Task: estimate the r²SCAN result for Sc3Zr2Sn3 (P63/mcm).
Answer: magnetic moment per formula unit 0.00 μB

Q: What does PBE+U give for Eu2Cu5Si8 (P-3m1, #164) (remark: another spin order may be lower)?
A: The magnetic moment per formula unit is 14.22 μB.

Task: estimate the r2SCAN+rVV10 result for A15 Zr3Au.
Answer: magnetic moment per formula unit 0.00 μB

Task: estimate the r2SCANh result for Sr8Bi11TaO38 (P2).
Answer: magnetic moment per formula unit 0.00 μB

Q: What does r²SCAN give for Tb3HO4 (P-6m2, #187) (remark: 4f moments left out)?
A: The magnetic moment per formula unit is 0.00 μB.

Task: estimate the r²SCAN result for Fe3Co2NiSi2 (Amm2, #38).
Answer: magnetic moment per formula unit 10.89 μB

Task: estimate the r²SCAN result for niobium diboride (R-3m, #166).
Answer: magnetic moment per formula unit 0.00 μB

Q: What does r²SCAN give for GdNi2 (Fd-3m, #227)?
A: The magnetic moment per formula unit is 7.06 μB.